We ran r2SCAN on La$_3$InHf$_5$Se$_3$S$_{10}$ [Fmm2] and found that its unit cell volume (176 atoms) is 4280 Å³ and its volume per atom is 24.32 Å³. We ran PBEsol on Mg$_2$Au$_4$AgAl intermetallic [R-3m] and found that its volume of the unit cell (hexagonal axes) is 401.4 Å³ and its number of formula units Z is 3. We ran revPBE+D3(BJ) on BiSb$_3$Se$_2$Te$_3$S [Cm] and found that its unit-cell volume is 566.9 Å³ and its number of atoms in the cell is 20. When TeO3 [Pnma] is calculated with r2SCAN+rVV10, the unit cell volume (16 atoms) is 186.2 Å³. We ran PET-MAD-S 1.6 (machine-learned potential) on MoTa2Nb4 [C2/m] and found that its unit cell volume is 250.4 Å³, its number of atoms in the cell is 14 and its volume per atom is 17.89 Å³. When Rb2KIrF6 [Fm-3m] is calculated with rev-vdW-DF2, the cell volume V (Z = 4) is 723.8 Å³. When W$_3$NbMo$_2$Ru$_3$Ni$_3$ [P-1] is calculated with BEEF-vdW, the unit-cell volume is 172.3 Å³ and the number of formula units Z is 1. When In$_3$GaPSb$_2$As [Pmm2] is calculated with PBE+D3, the cell volume is 242.3 Å³ and the number of atoms in the cell is 8. When the scandium aluminum nitride Sc$_2$AlN$_3$ [P-3m1] is calculated with PBE, the unit cell volume (Z = 1) is 62.91 Å³. We ran LDA on PZT 50/50 [I4mm] and found that its volume of the conventional unit cell (20 atoms) is 259.0 Å³. When the strontium indium iodide SrIn$_2$I$_4$ [C2/m] is calculated with r2SCAN+rVV10, the volume of the conventional unit cell (14 atoms) is 584.6 Å³. When NiPt17S36 [P2/m] is calculated with r2SCAN+rVV10, the conventional cell volume is 1004 Å³, the number of formula units Z is 1 and the volume per atom is 18.59 Å³. We ran PBEsol on Li$_6$As$_2$O$_6$SeS [R3] and found that its unit cell volume (hexagonal axes, 48 atoms) is 692.6 Å³. When the magnesium cadmium tungsten oxide MgCdW$_2$O$_8$ [P2] is calculated with SevenNet-0 (machine-learned potential), the volume of the unit cell is 149.0 Å³, the number of formula units Z is 1 and the volume per atom is 12.41 Å³. We ran WC on lutetium tantalate [Cmmm] and found that its volume of the conventional unit cell is 152.6 Å³, its number of formula units Z is 2 and its volume per atom is 12.72 Å³. When Al$_3$In$_3$SbAs$_5$ [Cm] is calculated with PBEsol, the unit cell volume is 644.6 Å³, the number of formula units Z is 2 and the volume per atom is 26.86 Å³. We ran PBEsol on β-MoNi$_4$ and found that its volume of the conventional unit cell (10 atoms) is 112.1 Å³. We ran PBEsol on the indium gallium aluminum arsenide InGaAlAs$_3$ [P3m1] and found that its volume of the unit cell is 147.3 Å³ and its number of atoms in the cell is 6. When the copper tin silicide Cu$_5$SnSi [P4/mmm] is calculated with LDA, the unit cell volume (Z = 1) is 93.14 Å³ and the volume per atom is 13.31 Å³. We ran r2SCAN on Sc7Te [Cmcm] and found that its volume of the unit cell (Z = 4) is 780.5 Å³. We ran AM05 on the strontium tin sulfide SrSn$_2$S$_3$ [I4/mmm] and found that its unit cell volume is 304.8 Å³, its number of formula units Z is 2 and its volume per atom is 25.40 Å³. When zirconium germanate [Cmmm] is calculated with r2SCAN, the unit cell volume is 133.4 Å³ and the number of formula units Z is 2. We ran PET-OMAD-S (machine-learned potential) on rocksalt cesium hydride and found that its unit cell volume (Z = 4) is 244.5 Å³. When SrTa$_2$Ir$_2$ intermetallic [I4/mmm] is calculated with r2SCAN, the unit-cell volume is 213.0 Å³ and the number of formula units Z is 2. We ran r2SCAN on MgPbSe2 [P-3m1] and found that its conventional cell volume (Z = 1) is 100.3 Å³. We ran r2SCAN on the scandium gallium nitride Sc$_2$Ga$_3$N$_5$ [Cmc2$_1$] and found that its unit cell volume (40 atoms) is 499.2 Å³ and its volume per atom is 12.48 Å³. We ran PBEsol on LiSi$_2$Sb$_3$ [Imm2] and found that its volume of the unit cell is 329.0 Å³ and its number of formula units Z is 2. When the copper tungsten oxide CuW$_2$O$_6$ [Immm] is calculated with r2SCAN+U, the cell volume (Z = 4) is 418.7 Å³. We ran PET-OMat-S+D3(BJ) (machine-learned potential) on MgCd$_6$SeTe$_6$ [R3m] and found that its unit-cell volume (hexagonal axes) is 1403 Å³ and its number of atoms in the cell is 42. When the cobalt nickel silicide CoNiSi [P6$_3$/mmc] is calculated with SevenNet-l3i5 (machine-learned potential), the cell volume is 65.12 Å³, the number of formula units Z is 2 and the volume per atom is 10.85 Å³. We ran r2SCAN on the sodium manganese phosphide Na$_3$Mn$_2$P$_3$ [Cmcm] and found that its volume of the unit cell (32 atoms) is 585.6 Å³. When the sodium palladium selenide Na$_2$PdSe$_2$ [Cmc2$_1$] is calculated with r2SCAN, the cell volume is 448.5 Å³ and the number of atoms in the cell is 20.